Computed values

When KRuPb2O6 [#14] is calculated with r2SCAN (remark: doubtful), the unit cell volume is 293.4 Å³, the number of formula units Z is 2 and the volume per atom is 14.67 Å³.

We ran r2SCAN+rVV10 on Au2AgPdIn2 [#115] and found that its unit cell volume (Z = 1) is 125.3 Å³.

When PtPdNi2Si2 [#99] is calculated with PET-OMat-S (machine-learned potential), the unit cell volume (Z = 1) is 77.14 Å³.

We ran PBEsol on Li4BaN2 [#141] and found that its unit cell volume (Z = 4) is 411.9 Å³.

When SiAsS [#2] is calculated with rev-vdW-DF2, the unit cell volume (Z = 2) is 138.4 Å³.

When platinum disulfide [#164] is calculated with LDA, the unit cell volume (Z = 1) is 49.52 Å³.

When MnNi [#59] is calculated with MACE-MPA-0 (machine-learned potential), the unit cell volume is 46.21 Å³ and the number of formula units Z is 2.

When NaHgBiBr3Cl3 [#1] is calculated with r2SCAN, the unit cell volume (Z = 1) is 298.2 Å³.

We ran r2SCAN on L12 MnNi3 [Pm-3m] and found that its unit cell volume is 44.68 Å³, its number of formula units Z is 1 and its volume per atom is 11.17 Å³.

When mu-Ta6Co7 is calculated with PBEsol, the unit cell volume (hexagonal axes, 39 atoms) is 515.4 Å³.

When Cd6Zn4Se2TeS7 [Pm] is calculated with PBEsol, the unit cell volume is 478.9 Å³, the number of formula units Z is 1 and the volume per atom is 23.95 Å³.

We ran PBE on Cs5GdS4 [P42/nmc] and found that its unit cell volume (20 atoms) is 890.6 Å³ and its volume per atom is 44.53 Å³.